DFT results

HSEsol gives Mg₃Zn₄S₅Se₂ [R3m, #160] a unit cell volume (hexagonal axes) of 900.2 Å³, a number of atoms in the cell of 42 and a volume per atom of 21.43 Å³.

r²SCAN+rVV10 predicts that HfSn₂PtSe₈ [P3m1, #156] has a unit cell volume of 298.8 Å³ and a number of formula units Z of 1.

HSE06 hybrid DFT predicts that CaTl₂P₂ [P6₃/mmc, #194] has a volume of the unit cell of 259.7 Å³ and a number of formula units Z of 2.

vdW-DF3-opt1 predicts that Ta₂Mo₂CN [P3̄m1, #164] has a unit cell volume of 77.74 Å³ and a number of atoms in the cell of 6.

OFR2 gives NpSi₃ [P4/mmm, #123] a unit cell volume of 63.13 Å³ and a number of atoms in the cell of 4.

SevenNet-l3i5 (machine-learned potential) predicts that PbCaSb₄O₁₂ [P3̄1m, #162] has a cell volume (18 atoms) of 262.6 Å³.

DFT (PBE) predicts that CuAu-ordered Ga2PAs [P-4m2] has a unit cell volume of 88.94 Å³ and a number of formula units Z of 1.

r²SCAN+rVV10 gives Na₂BeB₂O₅ [C2/c, #15] a volume of the conventional unit cell of 400.0 Å³ and a number of atoms in the cell of 40.

r2SCAN meta-GGA gives In₂Al₃P₄Sb [Cm, #8] a conventional cell volume of 479.3 Å³ and a number of formula units Z of 2.

r2SCAN meta-GGA predicts that Ba₃ScHf₂O₉ [P3̄m1, #164] has a cell volume of 219.3 Å³ and a number of formula units Z of 1.

SCAN predicts that MgBeZnSe₃ [P3m1, #156] has a volume of the conventional unit cell of 131.2 Å³ and a number of formula units Z of 1.

r2SCAN meta-GGA predicts that NiMn₂Cr₂O₈ [Imm2, #44] has a unit cell volume (Z = 2) of 275.9 Å³.

r2SCAN meta-GGA gives MnCu₅Au₆ [P2/m, #10] a conventional cell volume (Z = 1) of 178.2 Å³ and a volume per atom of 14.85 Å³.

DFT-LDA predicts that C15 CaIr₂ [Fd3̄m, #227] has a cell volume of 409.1 Å³ and a number of atoms in the cell of 24.

rSCAN predicts that Li2BaSe2 [I4/mmm] has a unit cell volume (10 atoms) of 229.8 Å³ and a volume per atom of 22.98 Å³.

r2SCAN meta-GGA predicts that Sr₃Cu₄Ag₄ [Immm, #71] has a volume of the unit cell of 494.1 Å³ and a number of atoms in the cell of 22.

r2SCAN meta-GGA gives Li₃ClI₂ [Imm2, #44] a cell volume V (Z = 2) of 336.9 Å³.

GFN1-xTB (tight binding) gives Al₄P₃N [P4̄3m, #215] a unit-cell volume of 153.3 Å³ and a number of formula units Z of 1.

DFT (PBEsol) gives Ca₃PBr₃ [Pm3̄m, #221] a conventional cell volume of 195.5 Å³ and a number of atoms in the cell of 7.

DFT (PBE) gives CsTlI₂ [P4/mmm, #123] a unit cell volume of 178.8 Å³ and a number of atoms in the cell of 4.

PET-OMAD-S (machine-learned potential) gives Ti₂TaC₂N [P3̄m1, #164] a cell volume of 60.32 Å³ and a number of formula units Z of 1.

r2SCAN meta-GGA predicts that BaIrTe₃ [P2₁/c, #14] has a volume of the unit cell of 2712 Å³ and a number of atoms in the cell of 80.

PET-OMat-S (machine-learned potential) gives V₂WRe₂ [R3̄m, #166] a unit cell volume (hexagonal axes, Z = 3) of 217.8 Å³ and a volume per atom of 14.52 Å³.

WC gives Sr₄ZnAu [P4/mmm, #123] a unit cell volume (6 atoms) of 204.4 Å³ and a volume per atom of 34.06 Å³.

r2SCAN meta-GGA predicts that SrScAgTe₃ [P2₁/m, #11] has a conventional cell volume of 359.4 Å³ and a number of atoms in the cell of 12.

r²SCAN+U gives K₆Fe₆SnSi₁₇O₄₈ [P1, #1] a unit cell volume of 1154 Å³, a number of atoms in the cell of 78 and a volume per atom of 14.79 Å³.

PET-OMat-S (machine-learned potential) gives CrPtPdNi [Cmmm] a cell volume V of 214.9 Å³ and a number of atoms in the cell of 16.

r²SCAN+U gives CdCr₂(P₂O₇)₂ [P1̄, #2] a conventional cell volume (21 atoms) of 243.0 Å³ and a volume per atom of 11.57 Å³.

SevenNet-l3i5 (machine-learned potential) predicts that ScPtAl [Pnma] has a unit cell volume (Z = 4) of 214.0 Å³.

HSEsol predicts that Ni₁₂AlBi₃ [P4/mmm, #123] has a volume of the unit cell (Z = 1) of 198.1 Å³.

OFR2 predicts that InB₅AsSb₅ [P3m1, #156] has a conventional cell volume of 234.9 Å³ and a number of formula units Z of 1.

DFT-LDA predicts that cubic perovskite KPbBr₃ [Pm3̄m, #221] has a unit cell volume (5 atoms) of 191.3 Å³.